First-principles data

C11H15Cl2N2O3Re (P21); r2SCAN+rVV10; electric field gradient Vzz at Re 20.2 ×10²¹ V/m²; electric field gradient asymmetry η at the rhenium nucleus 0.22; magnitude of e²qQ/h at the Re site 945 MHz; highest zero-field quadrupole resonance frequency of the Re nuclei 281 MHz
Br8K2NpSn (P2/m); r2SCAN+U; electric field gradient Vzz at K 1.31 ×10²¹ V/m²; electric field gradient asymmetry η at the potassium nucleus 0.84; magnitude of e²qQ/h at the K site 1.91 MHz; highest zero-field quadrupole resonance frequency of the K nuclei 1.06 MHz; electric field gradient Vzz at Sn -16.5 ×10²¹ V/m²; electric field gradient asymmetry η at the tin nucleus 0.17